With PET-OMat-S (machine-learned potential), we obtain for Pt6Cu8SnPb (P-1) ((001) in-plane biaxial strain of -1%) an elastic strain energy of 1.914 meV per atom and an average in-plane stress (tensile positive) of -2.115 GPa. With PET-OMat-S (machine-learned potential), we obtain for Tl2HgSiSe4 (I-42m) ((100) biaxial strain, ε∥ = +3%, ε⊥ = 0) an elastic strain energy of 9.192 meV per atom and an average in-plane stress (tensile positive) of 1.584 GPa. Calculations on Nb6InSn (Pm-3) (-1% uniaxial strain along [001]) with PET-MAD-S 1.6 (machine-learned potential) yield an elastic strain energy of 0.951 meV per atom and a σ_uniaxial (tensile > 0) of -1.618 GPa. With SevenNet-l3i5 (machine-learned potential), we obtain for URh2Si2 (Fmmm) ((110) in-plane biaxial strain of +0.75%) an elastic strain energy of 1.650 meV per atom and an average in-plane stress (tensile positive) of 2.138 GPa. Calculations on TaMoAs2 (Imm2) (+2% biaxial strain in the (100) plane, other dimensions held) with PET-OMAD-S (machine-learned potential) yield an elastic strain energy of 15.35 meV per atom and an average in-plane stress (tensile positive) of 7.113 GPa. With PET-MAD-S 1.6 (machine-learned potential), we obtain for CaRhCl6 (R-3) (+1.12% shear strain between [0001] and [11-20]) an elastic strain energy of 0.190 meV per atom and a τ_shear of 0.212 GPa. Calculations on open-framework Si (Si24) (Cmcm) ((010) in-plane biaxial strain of -1%) with GFN1-xTB (tight binding) yield an elastic strain energy of 2.045 meV per atom and an average in-plane stress (tensile positive) of -1.406 GPa. Calculations on Cu2NiSn (P4/mmm) (-4.5% strain applied along the [110] axis) with CHGNet 0.3.0 (machine-learned potential) yield an elastic strain energy of 13.98 meV per atom and a σ_uniaxial (tensile > 0) of -8.003 GPa.